First-principles data

tetragonal FeTaO4 (I4_1md, No. 109) | r2SCAN+U | volume: 11.1 Å³ per atom
tetragonal Ba2PtAu3Ge4 (P-4m2, No. 115) | DFT-r2SCAN | field gradient Vzz (Ba): 0.93 ×10²¹ V/m² | field gradient's asymmetry (Ba): 0.84 | quadrupole coupling size (Ba): 5.29 MHz | highest NQR line (Ba): 2.94 MHz
monoclinic Zn2Sn2As3Sb (C2, No. 5) | DFT-r2SCAN | lowest optical phonon at the zone centre (negative if imaginary): 60.46 cm⁻¹
orthorhombic InAlPAs (Pmm2, No. 25) | DFT-r2SCAN | volume: 24.1 Å³ per atom
titanium aluminide (001) on platinum silicide (011) | r2SCAN+rVV10 | work of separation: 3.81 J/m² | shortest distance across: 2.39 Å | contact potential: -0.296 eV
rhombohedral Ag2PuI6 (R3, No. 146) | r2SCAN+rVV10 | energy above hull: 19 meV/atom | cohesive energy: 2.81 eV/atom | density: 6.28 g/cm³ | formation energy with spin-orbit coupling: -0.729 eV/atom
orthorhombic SrLa5Ag6 (Cmmm, No. 65) | DFT-r2SCAN | elastic constant (C11): 78.5 GPa | elastic constant (C12): 34.7 GPa | elastic constant (C13): 40.5 GPa | elastic constant (C22): 77.5 GPa | elastic constant (C23): 40.0 GPa | elastic constant (C33): 69.5 GPa
tetragonal ZnSnSi4O10 (P4/ncc, No. 130) | r2SCAN with spin–orbit coupling | r2SCAN gap with the coupling: 3.33 eV